SrO4Cl2, sheet | HSE03 | ionization energy 5.64 eV
Bi2Sb2SeSTe4, free-standing 2D crystal | HSEsol | ionization energy 5.60 eV
ZnIn2Te3Se (space group P1), (001) surface, ending in half a plane of In over Te, from the bulk band edges | HSE06 | surface ionization energy 5.60 eV
caesium nitrate (space group Pmmn, orthorhombic), (100) surface | r²SCAN+rVV10 | surface ionization energy 5.55 eV